Crystal & Space group & Theory & Width of the photon-energy range with hyperbolic dispersion [eV] & Mean imaginary dielectric constant ε₂ due to interband transitions at wavelengths of 800 to 2500 nm \\
\hline
Ba2SrYO4 & P2/m & r2SCAN & 0.73 & 0.92 \\